Q: What does PBEsol give for GdDyV2O8 (I-4m2)?
A: The unit cell volume is 320.6 Å³ and the number of atoms in the cell is 24.